Computed values

Within DFT (LDA), InGaPSb (Pmm2) is found to have a unit cell volume (8 atoms) of 209.5 Å³ and a volume per atom of 26.18 Å³.
Ti₄Nb₃Sn (#229) was studied in DFT-r2SCAN, where its unit cell volume (16 atoms) equals 284.8 Å³ and its volume per atom equals 17.80 Å³.
AgFe₂O₄ (#10) was studied in r2SCAN+U, where its unit cell volume (7 atoms) equals 95.06 Å³.
InAl3Bi4 (I-42m) was studied in DFT-r2SCAN, where its unit cell volume equals 539.8 Å³, its number of atoms in the cell equals 16 and its volume per atom equals 33.74 Å³.
Within PBE+D3(BJ), ordered CdS₀.₅Se₀.₅ (#156) is found to have a unit cell volume of 212.1 Å³ and a number of atoms in the cell of 8.
Within r2SCAN+SOC, Ag₂ZnSe₄ (#88) is found to have a unit cell volume (Z = 4) of 612.8 Å³.
LaY₃N₄ (#129) was studied in DFT-r2SCAN, where its unit cell volume equals 252.0 Å³, its number of atoms in the cell equals 16 and its volume per atom equals 15.75 Å³.
Within HSE06+D3, euclase (BeAlSiO₄(OH)) is found to have a unit cell volume (Z = 4) of 305.6 Å³.
Within DFT-r2SCAN, MgCN₂ (#160) is found to have a unit cell volume (hexagonal axes, Z = 3) of 158.9 Å³.
orthorhombic PtSi was studied in DFT-r2SCAN, where its unit cell volume equals 120.6 Å³, its number of atoms in the cell equals 8 and its volume per atom equals 15.07 Å³.
Within DFT-PBEsol, Sr₂AlNbO₆ (#225) is found to have a unit cell volume of 468.4 Å³ and a number of atoms in the cell of 40.
Within DFT-PBE, Pb₂SnTiO₆ (#160) is found to have a unit cell volume (hexagonal axes, 30 atoms) of 410.1 Å³.
Ba₂PrV₃O₁₁ (#14) was studied in r2SCAN+U, where its unit cell volume equals 1061 Å³ and its number of formula units Z equals 4.
Within HISS, ordered BeCdS₀.₅Te₁.₅ (#25) is found to have a unit cell volume of 205.4 Å³, a number of atoms in the cell of 8 and a volume per atom of 25.68 Å³.
AgBiOTe (P4/nmm) was studied in DFT-r2SCAN, where its unit cell volume (Z = 2) equals 169.9 Å³.
Cu₂BeSiTe₄ (#31) was studied in HSE06+D3, where its unit cell volume equals 382.2 Å³ and its number of atoms in the cell equals 16.
Mo₆Pt₇ (#166) was studied in DFT-PBEsol, where its unit cell volume (hexagonal axes) equals 605.8 Å³ and its number of atoms in the cell equals 39.
Within r2SCAN+SOC, AuPd₂Zn (#123) is found to have a unit cell volume of 60.77 Å³ and a number of formula units Z of 1.
HfTa₂SiC₄ (#156) was studied in r2SCAN-L, where its unit cell volume (Z = 1) equals 108.8 Å³.
Within DFT-r2SCAN, Mo₂TiSi₃ (#38) is found to have a unit cell volume (12 atoms) of 170.3 Å³.
Within SevenNet-l3i5 (machine-learned potential), PuIn2 (P6/mmm) (remark: not the ground state) is found to have a unit cell volume of 71.25 Å³ and a number of atoms in the cell of 3.
Kr (#225) was studied in r2SCAN+rVV10, where its unit cell volume equals 173.1 Å³ and its number of atoms in the cell equals 4.
Cu₉O₈(O₂) (#2) was studied in r2SCAN+U+rVV10, where its unit cell volume equals 188.1 Å³ and its number of formula units Z equals 1.
Nb₄Cu (#69) was studied in DFT-HSE06, where its unit cell volume equals 334.8 Å³, its number of formula units Z equals 4 and its volume per atom equals 16.74 Å³.